Simulation summary

Within DFT-r2SCAN, orthorhombic Ba7Sn3O2 [Cmmm, no. 65] is found to have a net magnetization of 0.0 Bohr magnetons per atom.
tetragonal AgGa2AsSe2 [I-4m2, no. 119] was studied in DFT-HSE06, where its valence-band Nv*K* at the HSE06 level equals 0.7, its mh* in the lightest direction (HSE06) equals 0.50 m_e, its largest principal hole effective mass (HSE06) equals 0.72 m_e, its minimum vertical separation between the two highest valence bands near the VBM (HSE06) equals 0.12 eV, its assured HSE06 complexity factor for holes equals 0.7 and its assured hole density-of-states effective mass (HSE06) equals 0.42 m_e.
hexagonal Ce5Al [P6/mmm, no. 191] was studied in DFT-r2SCAN, where its free-carrier plasma frequency equals 1.88 eV, its root-mean-square Fermi velocity equals 1.37 ×10⁵ m/s, its minimum plasma frequency equals 1.81 eV and its maximum plasma frequency equals 2.01 eV.
Within r2SCAN+rVV10, triclinic C24H30B2N2O2 [P-1, no. 2] is found to have an elastic stiffness constant C24 of 0.1 GPa, an elastic stiffness constant C25 of 2.9 GPa, an elastic stiffness constant C26 of -3.5 GPa, an elastic stiffness constant C34 of -1.1 GPa, an elastic stiffness constant C35 of -2.1 GPa and an elastic stiffness constant C36 of 0.1 GPa.
monoclinic Ag2HgGeTeS3(110) surface [Cm, no. 8] (terminated by half a plane of Hg over S, from the bulk band edges) was studied in DFT-HSE06, where its VBM depth below vacuum equals 5.6 eV.
Within DFT-r2SCAN, monoclinic NbMoS3 [P21/m, no. 11] is found to have a Nb-4d N(EF) per eV per Nb atom of 0.79, a Mo-4d N(EF) per eV per Mo atom of 0.33 and a S-3p N(EF) per eV per S atom of 0.094.
Ga5Al2P3Sb4 [R3m] (+1.5% biaxial strain in the (0001) plane) was studied in DFT-r2SCAN, where its energy relative to the unstrained structure equals 4.925 meV atom⁻¹ and its mean in-plane stress σ∥ (positive = tensile) equals 2.038 GPa.
Within HLE16, chalcopyrite silver aluminum diselenide [I-42d, no. 122] (2 GPa) is found to have a one-third of the trace of the high-frequency dielectric tensor of 4.924 and a zero-frequency electronic refractive index (directional average) of 2.219. When AgAlSe2 (chalcopyrite, I-42d) at ambient pressure is measured, the refractive index is 2.47.
a Zr3Ge(110)/LiZnP(110) stack was studied in r2SCAN+rVV10, where its shortest film–substrate distance equals 2.62 Å and its interface dipole Δ equals 0.70 eV.
Within r2SCAN+rVV10, a LaZn(110)/Si(110) stack (remark: this method failed a lab check: work of separation) is found to have an interface separation energy of 2.83 J m-2.
Within GW (G0W0 from HSE06), Ag3SbSe4 [I-42m] is found to have a Z factor at the valence band edge of 0.72 and a Z_CBM of 0.74.
AgBi2VO6 [R3] was studied in DFT-r2SCAN, where its max. polar LO freq. equals 740 cm-1.
Rb2NaAgBr4 [Imma] was studied in r2SCAN+rVV10, where its electron effective mass m* equals 0.35 m_e.
triclinic Ru3Al2Si3 [P-1, no. 2] was studied in DFT-r2SCAN, where its dNN(Ru–Si) equals 2.33 Å and its dNN(Ru–Al) equals 2.49 Å.
Within DFT-r2SCAN, the (0001) surface of Y4GeN3 [P63/mmc] (ending in Ge over Y) is found to have a workfunction of 5.5 eV.
monoclinic CaS3O9 [C2, no. 5] was studied in DFT-HSE06, where its calculated VBM–CBM gap equals 4.1 eV.
Within DFT-HSE06, a nitrogen substitutional on oxygen (N_{O}) in cubic indium sesquioxide is found to have a ZPL for capture of a valence-band hole (initial charge state -1) of 1.93 eV, a lattice relaxation energy for hole capture by the -1 charge state of 0.90 eV, an average phonon energy for hole capture in charge state -1 of 47 meV, a lower limit on the Huang–Rhys factor for hole capture by a center of charge -1 of 19.2, a classical nonradiative hole-trapping barrier (defect charge -1 before capture) of 0.29 eV and a photoluminescence peak energy for radiative recombination of a valence-band hole with the defect in charge state -1 of 1.03 eV.
Within r2SCAN+rVV10, orthorhombic BaCuBi2 [Cmcm, no. 63] is found to have a magnitude of the Cu quadrupole coupling constant of 7.23 MHz and a highest Cu NQR frequency of 3.69 MHz.
Within N12, rhombohedral Al3B2As4Sb [R3m, no. 160] is found to have a cell volume per atom of 20 A^3/atom.
tetragonal CdGaAlSe4 [I-4, no. 82] was studied in r2SCAN+rVV10, where its net magnetization equals 0.0 Bohr magnetons per atom.
orthorhombic BaSrIr2Ge6 [Amm2, no. 38] was studied in DFT-PBEsol, where its a equals 6.348 Å, its b lattice parameter equals 6.331 Å, its unit-cell edge length c equals 10.11 Å, its calculated density equals 8.538 g cm⁻³ and its nearest-neighbor distance averaged over all atoms equals 2.614 Å.
monoclinic Cu2HgIn2Se3S2 [Cm, no. 8] was studied in HISS, where its calculated VBM–CBM gap equals 1.2 eV.
Within DFT-r2SCAN, tetragonal Ni15AlSn4 [P4/mmm, no. 123] is found to have a 5p orbital population per Sn atom (occupied states) of 2.9 and a centroid of the occupied Sn 5p PDOS (EF = 0) of -4.54 eV.
Within DFT-r2SCAN, orthorhombic MnCo [Imma, no. 74] is found to have a wavelength at the reflectance minimum of 580 nm and a reflectance at the dip of 46 %.
CaNiPt3O8 [R-3m] was studied in r2SCAN+U, where its dNN(Pt–O) equals 2.03 Å, its dNN(Ni–O) equals 2.11 Å and its dNN(Ca–O) equals 2.41 Å.
Within DFT-r2SCAN, Chevrel-phase SmMo6Se8 is found to have a cell volume per atom of 21 A^3/atom.
orthorhombic MnOF [Imma, no. 74] was studied in r2SCAN+U, where its magnitude of the O quadrupole coupling constant equals 4.91 MHz, its highest O NQR frequency equals 1.44 MHz, its electric field gradient Vzz at F equals -7.69 ×10²¹ V/m² and its EFG asymmetry parameter η at the F site equals 0.41.
orthorhombic Hf3Co [Cmcm, no. 63] was studied in AM05, where its DOS within ~0.2 eV of EF equals 1.284 states/eV per atom.
Within PBEsol + spin-orbit coupling, tetragonal Ir4SiP [P4/mmm, no. 123] is found to have a plasma energy ħω_p along a of 7.6 eV and a c-axis plasma frequency of 7.3 eV.
tetragonal Ir2HfAl [P4/mmm, no. 123] was studied in DFT-r2SCAN, where its EFG asymmetry parameter η at the Hf site equals 0.00, its electric field gradient Vzz at Al equals 1.01 ×10²¹ V/m² and its EFG asymmetry parameter η at the Al site equals 0.00.
The phosphorus–silicon complex (P_{Si}–Si_{N}) in β-trisilicon tetranitride [P63/m, no. 176] was studied in DFT-HSE06 (remark: P_Si–Si_N(-1) can rearrange into a lower defect; P_Si–Si_N can rearrange into a lower defect), where its association energy (energy released on pairing) for Fermi level in the middle of the gap equals 2.48 eV.
Within DFT-r2SCAN, crystalline Pt3Al on Al2O3 (remark: a learned potential made the glass) is found to have a work function Φ of the detached electrode of 5.057 eV and a rigid work of separation of 1.764 J m-2.